According to PET-MAD-S 1.6 (machine-learned potential), orthorhombic LuLaO3 (-1% isotropic strain within the (001) plane) has an energy relative to the unstrained cell of 2.135 meV/atom and a mean in-plane stress, positive in tension of -2.402 GPa.
According to r²SCAN, AlGa3Sb4 (Amm2) (-1.2% [001] uniaxial strain) has an energy relative to the unstrained cell of 0.815 meV/atom and a uniaxial stress, positive in tension of -0.744 GPa.
At the GGA-PBEsol level, BiZnCsF6 (P312) ((10-10)-plane biaxial strain: -1.5%, cell clamped out of plane) shows an energy relative to the unstrained cell of 1.653 meV/atom and a mean in-plane stress, positive in tension of -0.882 GPa.
According to PET-OMat-S (machine-learned potential), BC8 Si (+1% isotropic strain within the (110) plane) has an energy relative to the unstrained cell of 2.035 meV/atom and a mean in-plane stress, positive in tension of 1.790 GPa.
At the r²SCAN level, Zn4MgO5 (I4/mmm) (+1.5% isotropic strain within the (100) plane) shows an energy relative to the unstrained cell of 4.636 meV/atom and a mean in-plane stress, positive in tension of 4.961 GPa.
According to CHGNet 0.3.0+D3(BJ) (machine-learned potential), delta-GaSe (P63mc) (+4.5% [1-100]/[11-20] shear strain) has an energy relative to the unstrained cell of 1.764 meV/atom and a shear stress of 0.598 GPa.
According to PET-OMat-S (machine-learned potential), FeCo8 (I4/mmm) (-1% uniaxial strain along [100]) has an energy relative to the unstrained cell of 0.826 meV/atom and a uniaxial stress, positive in tension of -2.457 GPa.
According to PET-OMat-S (machine-learned potential), pyrite-type ZnO2 ((001)-plane biaxial strain: +3%, cell clamped out of plane) has an energy relative to the unstrained cell of 15.17 meV/atom and a mean in-plane stress, positive in tension of 7.233 GPa.
According to r²SCAN, In2Co2Ir2ZrHf (P-4m2) (-1.6% isotropic strain within the (001) plane) (remark: doubtful) has an energy relative to the unstrained cell of 5.772 meV/atom.
According to r²SCAN, SnZnGePAs (P1) (+1% isotropic strain within the (001) plane) has an energy relative to the unstrained cell of 1.835 meV/atom and a mean in-plane stress, positive in tension of 1.324 GPa.
At the LDA level, Zn4Hg2S3Se3 (P3m1) (+2% [0001] uniaxial strain, lateral dimensions fixed) shows an energy relative to the unstrained cell of 3.313 meV/atom and a uniaxial stress, positive in tension of 2.546 GPa.
According to MS0, Ga3InP3As (R3m) ((0001)-plane biaxial strain: -1.5%, cell clamped out of plane) (remark: doubtful: the differences between the cells may be largely numerical noise or rounding) has an energy relative to the unstrained cell of 4.619 meV/atom.
At the MACE-MPA-0 (machine-learned potential) level, ZnMgO2 (Pmn21) (-0.8% isotropic strain within the (001) plane) shows an energy relative to the unstrained cell of 0.698 meV/atom and a mean in-plane stress, positive in tension of -1.080 GPa.
At the r²SCAN level, NbCsNa2O4 (I-42m) (-1% isotropic strain within the (001) plane) shows an energy relative to the unstrained cell of 1.056 meV/atom and a mean in-plane stress, positive in tension of -0.947 GPa.
At the r2SCAN+D3(BJ) level, HfPtS4 (P-3m1) (-1% biaxial strain in the (0001) plane) shows an energy relative to the unstrained cell of 2.684 meV/atom and a mean in-plane stress, positive in tension of -2.115 GPa.
According to r²SCAN, Hg3CdTe4 (Amm2) (+1.8% [001]/[100] shear strain) has an energy relative to the unstrained cell of 0.630 meV/atom and a shear stress of 0.335 GPa.